Computed values

Compound & Space group & Case & Method & Result & observed \\
\hline
Ge4 Si5 Sn1 & I-4, tetragonal & temperature: 300 & DFT (r2SCAN) & r2SCAN Boltzmann-transport lattice thermal conductivity κ_l along the best-conducting direction at 300 K 33.12 W/m·K; isotopically pure average lattice thermal conductivity at 300 K (r2SCAN, BTE) 36.03 W/m·K; four-phonon scattering fraction for heat-carrying modes at 300 K from the Boltzmann transport equation with r2SCAN 6.0 %; phonon mean free path at 50% cumulative lattice thermal conductivity at 300 K (BTE, r2SCAN) 844.4 nm; r2SCAN-BTE κ_l ∥ a at 300 K 33.12 W/m·K; phonon thermal conductivity along b at 300 K from r²SCAN Boltzmann transport calculations 33.12 W/m·K & - \\
Cr1 W8 & I4/mmm, tetragonal & - & DFT (r2SCAN) & calculated band gap with SOC 0.00 eV & - \\
Al1 Lu1 O3 & I4/mcm, tetragonal & - & DFT (r2SCAN) & calculated dE_g^dir/d ln V 0.92 eV; B 219 GPa & - \\
Ca2ZrPt4Ge3 & P-4m2 & - & DFT (r2SCAN) & mean imaginary part of the interband dielectric function from 800 to 2500 nm 28 & - \\
Bi2 La5 Sb2 & Cmce, orthorhombic & - & r2SCAN+rVV10 & EFG tensor eigenvalue V_zz for Bi 15.8 ×10²¹ V/m²; η of the EFG at Bi 0.91; Bi quadrupolar coupling constant C_Q (absolute value) 161 MHz; position of the highest-frequency peak in the bismuth NQR spectrum 24.9 MHz; EFG tensor eigenvalue V_zz for Sb 5.23 ×10²¹ V/m²; η of the EFG at Sb 0.83 & - \\
Al1 In1 Se2 & P-1, triclinic & - & r2SCAN+rVV10 & EFG tensor eigenvalue V_zz for In 3.99 ×10²¹ V/m²; η of the EFG at In 0.87; In quadrupolar coupling constant C_Q (absolute value) 74.4 MHz; position of the highest-frequency peak in the indium NQR spectrum 11.6 MHz; EFG tensor eigenvalue V_zz for Al 0.62 ×10²¹ V/m²; η of the EFG at Al 0.94 & - \\
perovskite SrFeO3 & - & - & DFT-PBEsol & density of electronic states g(E) within roughly 0.4 eV on either side of the Fermi level 0.240 states/eV per atom; spin polarization around the Fermi energy -33.41 %; highest Gamma-point phonon wavenumber of the calculated cell 608.4 cm⁻¹; highest spin magnetic moment among all atomic sites 2.676 Bohr magnetons & ordered moment 2.7 μB (cubic perovskite, for Fe, 77 K, stoichiometric, helical order) \\
SrNiS2 & P4/nmm & - & DFT (r2SCAN) & bare plasma frequency ω_pl 0.86 eV; RMS Fermi velocity 2.84 ×10⁵ m/s; bulk resistivity × electron mean free path 201 ×10⁻¹⁶ Ω m²; plasma frequency along the direction where it is lowest 0.19 eV; maximum Drude plasma frequency 1.05 eV; resistivity–mean free path product along the best axis 137 ×10⁻¹⁶ Ω m² & - \\